Simulation summary

With GGA-PBEsol, we obtain for beta-FeB (space group Pnma) a cell volume of 62.48 Å³, a number of atoms in the cell of 8 and a volume per atom of 7.810 Å³.
Calculations on CuGaGeS4 (space group P2) with r2SCANh yield a cell volume (Z = 2) of 284.2 Å³.
With r²SCAN, we obtain for AlMgMn2Ni4 (space group P4/mmm) a cell volume of 99.28 Å³, a number of atoms in the cell of 8 and a volume per atom of 12.41 Å³.
With OFR2, we obtain for CaGeLi2 (space group Fm-3m) a cell volume (16 atoms) of 279.6 Å³ and a volume per atom of 17.48 Å³.
Calculations on CN4Nb3V2 (space group P3m1) with HSE yield a cell volume of 98.92 Å³, a number of atoms in the cell of 10 and a volume per atom of 9.892 Å³.
Calculations on L10 CuNi (space group P4/mmm) with PET-OMAD-S (machine-learned potential) yield a cell volume of 21.52 Å³ and a number of atoms in the cell of 2.
Calculations on C2HfW (space group P6_3/mmc) with GGA-PBEsol yield a cell volume of 88.00 Å³ and a number of formula units Z of 2.
Calculations on AlIn6 (space group C2/m) with GGA-PBE yield a cell volume of 365.2 Å³ and a number of atoms in the cell of 14.
With GGA-PBEsol, we obtain for AlGa3N3As (space group Cm) a cell volume of 218.1 Å³, a number of formula units Z of 2 and a volume per atom of 13.63 Å³.
With r²SCAN, we obtain for NbO6Ra2Y (space group Fm-3m) a cell volume of 623.2 Å³, a number of formula units Z of 4 and a volume per atom of 15.58 Å³.
Calculations on Ca2La3N4 (space group C2/m) with DFT-LDA yield a cell volume (18 atoms) of 338.6 Å³.
Calculations on CdSe2Zn (space group P-4m2) with PBE+D4 yield a cell volume (4 atoms) of 103.2 Å³.
With MACE-MPA-0 (machine-learned potential), we obtain for beta-PbO2 (space group P42/mnm) a cell volume of 89.18 Å³ and a number of formula units Z of 2.
With r²SCAN, we obtain for Cu2RhSn (space group C2/m) a cell volume (Z = 2) of 114.0 Å³.
Calculations on Fe2Ni5 (space group C2/m) with MEAM (force field) yield a cell volume (14 atoms) of 158.1 Å³.
With r²SCAN, we obtain for K5Ag8ScF32 (space group P422) a cell volume of 720.4 Å³ and a number of atoms in the cell of 46.
Calculations on Bi3Pb5 (space group Amm2) with r2SCAN+rVV10 yield a cell volume of 505.1 Å³ and a number of formula units Z of 2.
Calculations on TiFeAs (space group P-62m) with GGA-PBEsol yield a cell volume of 117.6 Å³ and a number of atoms in the cell of 9.
With GGA-PBE, we obtain for AlMo (space group P4/mmm) a cell volume (2 atoms) of 30.79 Å³.
Calculations on X2-yttrium monosilicate (space group C2/c) with r²SCAN yield a cell volume (Z = 8) of 858.2 Å³.
Calculations on C2N3Nb3Zr2 (space group R3m) with GGA-PBEsol yield a cell volume (hexagonal axes, 30 atoms) of 337.6 Å³.
Calculations on rock-salt strontia (space group Fm-3m) with LAK yield a cell volume (8 atoms) of 141.4 Å³.
With GGA-PBEsol, we obtain for ZnGeN2 (zinc germanium nitride) (space group P2_1/c) a cell volume (Z = 4) of 191.9 Å³ and a volume per atom of 11.99 Å³.
With r2SCAN+U+rVV10, we obtain for As10Cl8Mn7O18 (space group P-1) a cell volume (43 atoms) of 734.9 Å³ and a volume per atom of 17.09 Å³.